First-principles data

Formula	Symmetry	System	Method	Remark	Surface formation energy [J m-2]
Sb3AsTe6	P21/m	(20-5) surface	r²SCAN+rVV10	may be polar	0.21
(111) cubic pyrochlore Sc$_2$Ge$_2$O$_7$ surface	-	-	r²SCAN	may be polar	1.71
(11$\bar{2}$0) SrAlSiH surface	P3m1, trigonal	t$_{film}$ = 8.4 Å	HSEsol	doubtful: it includes the strain energy of another functional's geometry	1.06
(101) NdRu2Ge2 surface	I4/mmm, No. 139	top layer a half layer of Nd, then Ru	r²SCAN	-	2.04
(001) VSBr surface	P2$_1$/m, monoclinic	-	r²SCAN+rVV10	-	0.14
(100) FeRh$_2$Pt surface	I$\bar{4}$m2, tetragonal	t$_{film}$ = 5.7 Å	vdW-DF2	doubtful: it includes the strain energy of another functional's geometry	1.66
(021) SrLaGaO$_4$ surface	Cmcm, orthorhombic	-	r²SCAN	-	1.18
LaOH	R-3m	(11-20) surface, 4.0 Å film	MACE-MPA-0 (machine-learned potential)	-	0.83